{"formula": "CGa2Ru2Y", "sg": "P4/mmm, No. 123", "xc": "DFT-r2SCAN", "unit-cell volume (Z = 1) [Å³]": 91.42}